r²SCANh gives Be15SnSi16As32 [I-4] a unit cell volume of 2446 Å³ and a number of atoms in the cell of 128.

DFT-LDA predicts that Sn3Si5 [P-43m] has a unit cell volume (8 atoms) of 193.0 Å³.